We ran r2SCAN+rVV10 shifted to the HSE06 gap on Ba6N3Br2Cl (P-3m1, no. 164) and found that its calculated absorption onset relative to the band gap is 0.48 eV, its direct absorption onset at α = 10 μm⁻¹ is 2.97 eV, its direct optical absorption coefficient α at λ = 589 nm is 0.19 per μm and its ideal solar cell efficiency η (thickness L = 0.5 μm, direct absorption) is 13.3 %.
When In2NpBr8 (C2/m) is calculated with HSE06 hybrid DFT, the calculated direct gap Eg^dir is 2.33 eV.
When Cs3Na2CuAs2 (P63/mmc) is calculated with r2SCAN+rVV10, the calculated electronic band gap is 0.7 eV.
We ran HSE06 hybrid DFT on AgSbSe2F6 (C2/c) and found that its calculated direct gap Eg^dir is 2.78 eV, its calculated band gap in the presence of spin-orbit coupling is 2.75 eV and its calculated direct band gap with SOC is 2.75 eV.